cubic NbFe4Al (space group #216) was studied in r2SCAN meta-GGA, where its average Bader volume of Nb equals 14.9 Å^3, its average Bader volume of Fe equals 13.2 Å^3 and its average Bader volume of Al equals 10.4 Å^3. The (001) surface of monoclinic LaTa3O9 (space group #12) (La2O3-terminated, with 6 O beneath, from the bulk band edges) was studied in HSE06 hybrid DFT, where its surface IP equals 5.4 eV. LaPd2SbAs (space group P4/nmm) was studied in DFT (PBEsol), where its volume equals 21 Å³ per atom. a film of orthorhombic GeAsSe(001) on bixbyite Lu2O3(100) was studied in r2SCAN+rVV10, where its interfacial work of separation equals 0.895 J/m², its minimum distance across the interface d_min equals 1.81 Å and its potential step due to the interface dipole equals 0.949 eV. amorphous As27Ga10Ge6S32.5Se24.5 was studied in a learned potential, where its density equals 3.729 g/cm3, its total atomic number density equals 36.620 atoms/nm³ and its average coordination number Z equals 2.652. monoclinic Cu4MgO5 (space group #15) was studied in HSE06 hybrid DFT, where its calculated band gap equals 3.3 eV. Sn on In's site in In3GaO6 (space group Ia-3) (in the growth that favours it most) was studied in r2SCAN with HSE06 band edges (remark: further charges may be stable; Its formation energy is below zero at every Fermi level, so either the crystal takes up this defect in bulk, or a competing phase that would limit it isn't listed), where its formation energy with the Fermi level at midgap equals -1.60 eV. Within r2SCAN meta-GGA, orthorhombic Fr3RbCu4 (space group #47) (biaxial ε∥ = +0.5%, (001) plane) is found to have a lattice parameter along the a axis of 4.332 Å, a b-axis length of 6.132 Å, a lattice parameter c of 12.14 Å, a density of 5.194 g/cm3, an average nearest-neighbor distance of 3.682 Å and a shortest Cu–X distance (X in the first shell) of 3.614 Å. Within PBEsol+DMFT at 600 K with a fixed double counting, cubic VMn (space group #221) (double counting: fixed, bands: pbesol, kelvin: 600) is found to have a magnetic-ion PDOS normalized to the total DOS at the poorer DMFT gap edge (0 when the gap is absent or determined by a wide band) of 0.00 % and an average long-lived magnetic moment of the Mn atoms from DMFT of 0.17 μ_B. tetragonal Y2BiO2 (space group #139) was studied in r2SCAN meta-GGA, where its lattice parameter along the a axis equals 3.869 Å, its lattice parameter c equals 13.49 Å, its density equals 6.888 g/cm3 and its average nearest-neighbor distance equals 2.491 Å. Experimentally, it has a = 3.873, c = 13.264 Å (ThCr2Si2 type, polycrystal, nominal O content x = 1.6, excess interstitial O, powder XRD Rietveld). Within r2SCAN meta-GGA, BeZn3S2Se2 (space group Cmm2) is found to have a lattice parameter along the a axis of 7.616 Å, a b-axis length of 7.659 Å and a lattice parameter c of 5.398 Å. Within r2SCAN meta-GGA, hexagonal La2B3Cl (space group #187) is found to have a reflectance at 450 nm of 40 %, a reflectance at 550 nm of 39 %, a reflectance at 633 nm of 43 % and a reflectance at 650 nm of 42 %. Within r2SCAN+D3(BJ), monoclinic Hf3Ti3S2Se10 (space group #8) is found to have a volume of 23 Å³ per atom. monoclinic Hf3Zr2N4 (space group #12) (pressure: 7.5 GPa) was studied in r2SCAN meta-GGA, where its distance from Hf to its farthest first-shell neighbor equals 2.262 Å and its volume change equals -2.987 %. Within r2SCAN meta-GGA, tetragonal YTi4Co5 (space group #123) (remark: metallic, and in good metals electrons carry most of the heat) is found to have a Pugh's ratio B/G of 1.80, a longitudinal speed of sound of 6.02 km s⁻¹, a shear wave velocity of 3.40 km s⁻¹, an average elastic wave velocity vm of 3.78 km s⁻¹, a Debye temperature TD of 463 K and a lower limit of lattice thermal conductivity of 1.2 W/(m K). Within HSE06 hybrid DFT, monoclinic RuHCl6 (space group #12) is found to have a calculated band gap of 1.5 eV. The (100) surface of Bi5Nb3O15 (space group Pnc2) (ending in half a plane of Bi over 2 O, from the bulk band edges) was studied in r2SCAN+rVV10, where its surface electron affinity equals 3.2 eV. Within r2SCAN meta-GGA, the (110) surface of C15 EuAl2 (terminated by a half layer of Al, with EuAl beneath) is found to have a μ_loc (topmost Eu atoms) of 6.90 μ_B. Within HSE06+SOC, hole transport in tetragonal In2SiTe (space group #122) is found to have a Seebeck coefficient (1e+18 cm⁻³ doping, 300 K) of 384 uV/K, a Seebeck coefficient (1e+19 cm⁻³ doping, 300 K) of 219 uV/K, a Seebeck coefficient (1e+20 cm⁻³ doping, 300 K) of 101 uV/K and a Seebeck coefficient (1e+21 cm⁻³ doping, 300 K) of 34 uV/K. TlCrF6 (space group R-3) (-0.75% biaxial strain in the (0001) plane) was studied in DFT-LDA, where its maximum spin magnetic moment on a single atom equals 2.340 μ_B, its MAE per atom (> 0 for easy axis) equals -0.008 meV/atom, its magneto-crystalline anisotropy energy (MAE) per volume (positive values favour an easy axis) equals -0.106 MJ/m³, its local orbital moment on the most magnetic species equals -0.044 μ_B, its energy relative to the unstrained structure equals 0.205 meV/atom and its average in-plane stress (σxx + σyy)/2 (tensile > 0) equals -0.371 GPa. The (11-20) surface of trigonal HfTiAsP (space group #164) (7.2 Å thick film) was studied in rev-vdW-DF2 (remark: doubtful: it includes the strain energy of another functional's geometry), where its γ_surf equals 1.9 J/m². Within r2SCAN+rVV10, a film of CdI2-type PdTe2(0001) on trigonal IrGe4(0001) is found to have a minimum distance across the interface d_min of 2.57 Å. Within r2SCAN meta-GGA, monoclinic Ba2LaPaO6 (space group #14) is found to have a per-axis rms displacement of Ba atoms from equilibrium at 298 K of 0.096 Å, a per-axis rms displacement of La atoms from equilibrium at 298 K of 0.073 Å, a per-axis rms displacement of Pa atoms from equilibrium at 298 K of 0.062 Å and a per-axis rms displacement of O atoms from equilibrium at 298 K of 0.115 Å. Within r2SCAN+rVV10, monoclinic Tl3PaV2Se6 (space group #12) is found to have a volume of 25 Å³ per atom.